Simulation summary

According to r²SCAN, Ni5Ge3 [C2/c] has a G of 64.8 GPa, a modulus of elasticity in tension of 173 GPa, a Poisson ratio (ν) of 0.34, a theoretical density of 8.77 g/cm3 and a bulk modulus B of 177 GPa.
At the r²SCAN level, Sc5IrAu2 [Pbam] shows a G of 32.7 GPa, a modulus of elasticity in tension of 87.7 GPa, a Poisson ratio (ν) of 0.34, a theoretical density of 8.32 g/cm3, a bulk modulus B of 86.1 GPa and an A^U of 1.0.
Experimentally, NaH2PO4·H2O (Pna21) has a density of 2.04 g/cm³ (293 to 298 K). At the r²SCAN level, NaH2PO4·H2O [Pna21] shows a G of 17.0 GPa, a modulus of elasticity in tension of 43.9 GPa, a Poisson ratio (ν) of 0.29, a theoretical density of 2.11 g/cm3, a bulk modulus B of 34.5 GPa and an A^U of 0.12.
According to r²SCAN, ordered Mg0.8Zn0.2Rh [P4/mmm] has a G of 69.4 GPa, a modulus of elasticity in tension of 178 GPa, a Poisson ratio (ν) of 0.28, a theoretical density of 7.78 g/cm3, a bulk modulus B of 138 GPa and an A^U of 0.30.
According to r2SCAN+U, YMoO3 [R-3] has a G of 56 GPa and a modulus of elasticity in tension of 151 GPa.
According to r²SCAN, Sc12NbC7 [R-3] has a G of 78.9 GPa, a modulus of elasticity in tension of 190 GPa, a Poisson ratio (ν) of 0.20, a theoretical density of 3.60 g/cm3, a bulk modulus B of 106 GPa and an A^U of 0.03.
According to r²SCAN, Y3Au4In2 [Amm2] has a G of 37.2 GPa, a modulus of elasticity in tension of 98.8 GPa, a Poisson ratio (ν) of 0.33, a theoretical density of 10.6 g/cm3, a bulk modulus B of 94.2 GPa and an A^U of 0.48.
At the r²SCAN level, MgTiAuZn [F-43m] shows a G of 43.8 GPa, a modulus of elasticity in tension of 116 GPa, a Poisson ratio (ν) of 0.33, a theoretical density of 8.43 g/cm3, a bulk modulus B of 112 GPa and an A^U of 3.0.
According to r²SCAN, MgPd5Ga [P4/mmm] has a G of 34.7 GPa, a modulus of elasticity in tension of 96.2 GPa, a Poisson ratio (ν) of 0.39, a theoretical density of 9.41 g/cm3, a bulk modulus B of 142 GPa and an A^U of 4.0.
At the r²SCAN level, Ni4Ir [I4/m] shows a G of 106 GPa and a modulus of elasticity in tension of 276 GPa.
According to r²SCAN, MgZrWO6 [P42nm] has a G of 89.8 GPa, a modulus of elasticity in tension of 231 GPa, a Poisson ratio (ν) of 0.29, a theoretical density of 6.28 g/cm3, a bulk modulus B of 179 GPa and an A^U of 1.2.
At the r²SCAN level, KNaPrTaO5 [P4/nmm] shows a G of 40.0 GPa, a modulus of elasticity in tension of 103 GPa, a Poisson ratio (ν) of 0.29, a theoretical density of 5.60 g/cm3, a bulk modulus B of 80.3 GPa and an A^U of 0.68.